DFT results

formula, space group, case, functional, remark, result
ZnWO4, "P2_1/c, No. 14", -, r2SCAN, -, principal component of the electric field gradient at the zinc site -5.00 ×10²¹ V/m²; Zn-site field-gradient asymmetry parameter 0.78; magnitude of the Zn quadrupole coupling constant 14.7 MHz; highest Zn NQR frequency 4.05 MHz; principal component of the electric field gradient at the tungsten site -44.0 ×10²¹ V/m²; W-site field-gradient asymmetry parameter 0.36
HfSnPt2Se8, "P2/m, No. 10", uniaxial strain ε = -2.4% along [100], r2SCAN+D3(BJ), -, atomic volume 23 Å³/atom
InSe/ZrSe2 heterobilayer, -, -, r2SCAN+rVV10, -, binding energy between the layers 12.63 meV/Å^2; vertical distance between the layers 3.454 Å; interface dipole (ID) -0.057 eV
Tl3Mo10O30, C2/m, -, HSE06, -, computed energy gap for one spin direction 0.49 eV
KSbB2O6, "Cc, No. 9", -, r2SCAN, -, frequency ω of the strongest infrared-active mode 1358 1/cm; absolute infrared intensity of the most intense band 2125 km/mol; ΣI_IR 8355 km/mol; maximum polar LO phonon wavenumber 1499 1/cm
zincblende HgS, -, O_{S}, r2SCAN+rVV10 with HSE06 band edges, -, charge-state transition level (+2/0) referenced to the VBM 0.17 eV; charge-state transition level (+2/0) under the CBM 0.22 eV
ZrSe2, P-6m2, -, r2SCAN+rVV10 shifted to the HSE06 gap, -, zero-frequency electronic refractive index 3.09; ε_inf 9.53; refractive index at 589 nm 3.92; birefringence in the long-wavelength limit 0.269; Δn(589 nm) 1.307; direct absorption onset at α = 1 μm⁻¹ 1.76 eV
Na2TlHoBr6, "R3, No. 146", -, r2SCAN+rVV10, 4f levels left out, formation energy relative to the convex hull 20 meV per atom; density ρ 4.63 g cm⁻³; formation energy E_f calculated with spin–orbit coupling (SOC) -1.726 eV/atom
Cu2HgIn2S5, "Cm, No. 8", mobile electrons, r2SCAN+SOC, "The undoped crystal's own electrons and holes change the coefficient by 10 μV/K or more up to 10¹⁸ per cm³ at 300 K, up to 10¹⁹ at 600 K and up to 10¹⁹ at 900 K, and the second set's often at heavier doping and lower temperature too. Those values hang on the gap, and on giving electrons and holes the same relaxation time. r2SCAN can close a real gap", Seebeck coefficient S at T = 600 K and doping concentration 1e+18 cm⁻³ -58 μV/K; Seebeck coefficient S at T = 600 K and doping concentration 1e+19 cm⁻³ -80 μV/K; Seebeck coefficient S at T = 600 K and doping concentration 1e+20 cm⁻³ -51 μV/K
"a-C:H (14 at.% H, ρ = 2.292 g/cm³)", -, -, r2SCAN+rVV10, a learned potential made the glass, elastic modulus 270.296 GPa; mean number of nearest neighbours 3.223; bond length averaged over all bonds 1.460 Å; energy of formation 0.477 eV/atom; pressure (−Tr(σ)/3) 4.002 GPa
CsTlPu2Cl8, "P2/m, No. 10", -, r2SCAN+rVV10, -, modulus of the Pu atomic spin moment with SO coupling 4.50 μ_B
CaScNi4, "F-43m, No. 216", -, r2SCAN, -, number of electrons in occupied 3d states per Sc atom 2.0; E_F-referenced center of mass of the occupied Sc 3d partial DOS -2.11 eV; number of electrons in occupied 3d states per Ni atom 8.9; E_F-referenced center of mass of the occupied Ni 3d partial DOS -1.84 eV